* rock salt RbBr (space group Fm-3m, #225): revTPSS unit cell volume 342.9 Å³, number of atoms in the cell 8, volume per atom 42.86 Å³